Computed values

Q: What does r2SCAN give for Cu1 Ge1 Ni1 Sr1 [R3m, No. 160]?
A: The electrons per atom (filled shells, Ni 3d) is 9.0, the band centre from the Fermi level (filled shells, Ni 3d) is -1.74 eV, the electrons per atom (filled shells, Cu 3d) is 9.8, the band centre from the Fermi level (filled shells, Cu 3d) is -3.43 eV, the electrons per atom (filled shells, Ge 4s) is 1.5 and the band centre from the Fermi level (filled shells, Ge 4s) is -9.29 eV.

Q: What does optB88-vdW give for Mo6 Nb1 Ta1 Ti1 [Fmm2, No. 42] (remark: doubtful: it includes the strain energy of another functional's geometry)?
A: The formation energy is -0.1 eV per atom.

Q: What does r2SCAN give for Ag3 Al4 La2 Zn1 [P-4m2, No. 115]?
A: The quadrupole coupling size (Zn) is 10.2 MHz and the highest NQR line (Zn) is 3.07 MHz.

Q: What does r2SCAN give for Al1 Sc2 Zn3 [Fmmm, No. 69]?
A: The resistivity times mean free path along worst axis is 15.8 ×10⁻¹⁶ Ω m² and the spin polarisation of current is -12 %.